Calculated properties

Task: estimate the r2SCAN+U result for NiP2O6 in C2/c.
Answer: unit-cell volume (Z = 8) 832.3 Å³

Q: What does r2SCAN+rVV10 give for Cs3K2CuP2 in #166?
A: The cell volume (hexagonal axes) is 778.1 Å³, the number of formula units Z is 3 and the volume per atom is 32.42 Å³.

Q: What does r2SCAN meta-GGA give for InRhVO6 in #63?
A: The cell volume (72 atoms) is 835.9 Å³.

Task: estimate the DFT (PBEsol) result for Pd4MnPt5Ni4 in #38.
Answer: volume of the unit cell 377.6 Å³ and number of atoms in the cell 28

Q: What does r2SCAN meta-GGA give for BaMgRhGa2 in P4/mmm?
A: The unit cell volume (Z = 1) is 117.6 Å³.

Q: What does DFT (PBEsol) give for zinc-blende AlAs in F-43m?
A: The conventional cell volume is 183.2 Å³, the number of atoms in the cell is 8 and the volume per atom is 22.90 Å³.

Task: estimate the HSE06 hybrid DFT result for CaMnSi2O6 in R-3.
Answer: volume of the conventional unit cell (hexagonal axes, 30 atoms) 384.0 Å³

Task: estimate the HSE06+D3 result for orthorhombic tin(II) selenide in #62.
Answer: volume of the conventional unit cell 201.7 Å³ and number of formula units Z 4

Q: What does r2SCAN+rVV10 give for Ti6PbTe in #200?
A: The cell volume V (Z = 1) is 144.2 Å³.

Task: estimate the PET-OMat-S (machine-learned potential) result for MgCu4Sn-type MgYNi4.
Answer: unit cell volume (Z = 4) 340.6 Å³ and volume per atom 14.19 Å³

Task: estimate the r2SCAN meta-GGA result for LiSbS2 in #166.
Answer: conventional cell volume (hexagonal axes) 245.4 Å³ and number of formula units Z 3

Q: What does PET-MAD-S 1.6 (machine-learned potential) give for wurtzite magnesium telluride in #186?
A: The cell volume (4 atoms) is 135.3 Å³ and the volume per atom is 33.82 Å³.

Task: estimate the DFT-LDA result for spinel cadmium indate in #227.
Answer: cell volume (56 atoms) 751.5 Å³

Task: estimate the DFT (PBEsol) result for Hf2CrMn3 in #166.
Answer: unit cell volume (hexagonal axes, Z = 3) 249.7 Å³ and volume per atom 13.87 Å³

Task: estimate the SevenNet-l3i5 (machine-learned potential) result for EuNi2Sb2 in I4/mmm.
Answer: unit cell volume 207.5 Å³ and number of formula units Z 2

Q: What does r2SCAN meta-GGA give for Pd3Ag2AuO6 in #10?
A: The volume of the unit cell is 164.5 Å³ and the number of formula units Z is 1.

Task: estimate the DFT (PBEsol) result for Pb2MgSnS4 in #25.
Answer: cell volume 186.3 Å³ and number of formula units Z 1

Task: estimate the SevenNet-0 (machine-learned potential) result for Ga2O2Se in #139.
Answer: unit-cell volume 136.2 Å³, number of formula units Z 2 and volume per atom 13.62 Å³

Task: estimate the PET-OMAD-S (machine-learned potential) result for Ni2CuAl in #47.
Answer: volume of the conventional unit cell (Z = 1) 44.93 Å³

Q: What does r2SCAN+U give for CoGa2TeO6 in C2/c?
A: The volume of the unit cell is 482.8 Å³ and the number of formula units Z is 4.

Task: estimate the DFT (PBE) result for HoCo4Pb6 in #121.
Answer: cell volume (Z = 2) 468.4 Å³

Task: estimate the r2SCAN meta-GGA result for Sr3BeO4 in R-3c.
Answer: volume of the conventional unit cell (hexagonal axes, Z = 6) 698.4 Å³

Q: What does r2SCAN+rVV10 give for TaNbCo6Al4 in I4/mmm?
A: The cell volume is 288.8 Å³ and the number of formula units Z is 2.

Task: estimate the SOGGA11 result for Cu2Au6In in #71 (remark: doubtful: it relaxed to a cell whose proportions differ from the given one's by over 8%).
Answer: conventional cell volume (18 atoms) 303.7 Å³

Task: estimate the r2SCAN meta-GGA result for K2NaLaP2 in #72.
Answer: volume of the unit cell (24 atoms) 782.2 Å³ and volume per atom 32.59 Å³

Q: What does r2SCAN meta-GGA give for K3In2Br5 in #139?
A: The unit-cell volume is 723.4 Å³, the number of formula units Z is 2 and the volume per atom is 36.17 Å³.

Q: What does DFT (PBEsol) give for In4P3As in I-42m?
A: The unit-cell volume is 417.2 Å³, the number of formula units Z is 2 and the volume per atom is 26.07 Å³.

Q: What does r2SCAN+rVV10 give for BiGa3O6 in #36?
A: The cell volume V (120 atoms) is 1541 Å³ and the volume per atom is 12.84 Å³.

Q: What does PET-OMat-S (machine-learned potential) give for YbB6 (ytterbium hexaboride) in #221?
A: The unit cell volume (7 atoms) is 67.73 Å³.

Q: What does MACE-MPA-0 (machine-learned potential) give for LuPdZnAl in F-43m?
A: The unit cell volume is 281.0 Å³, the number of atoms in the cell is 16 and the volume per atom is 17.56 Å³.

Q: What does Tersoff (force field) give for CSi7 in #6?
A: The unit cell volume is 135.6 Å³ and the number of formula units Z is 1.

Q: What does DFT (PBEsol) give for Ba2CePuO6 in #225?
A: The volume of the conventional unit cell (40 atoms) is 673.0 Å³.